* Mg1 Np1 O6 Ra2 (Fm3̄m, cubic): r2SCAN+U net magnetization 0.00 μB per atom
* O6 Pb1 Ra2 Th1 (R3̄, rhombohedral): r²SCAN electron eff. mass (ab plane) 0.55 m₀, conduction-band effective mass along c 0.54 m₀